At the DFT (r2SCAN) level, AuTa$_{4}$SiC$_{2}$ [P-6m2] shows an ε$_{1}$ at 633 nm of -0.46 and a dielectric loss factor ε″ at 633 nm wavelength of 19.